Simulation summary

DFT-PBE run on GeSiO₄ (P3̄m1, No. 164) finished: volume of the conventional unit cell (12 atoms) = 230.8 Å³